Calculated properties

At the r²SCAN level, As₃Sb₂Th₂U (space group P4/nmm, No. 129) shows a unit-cell volume (Z = 2) of 426.2 Å³.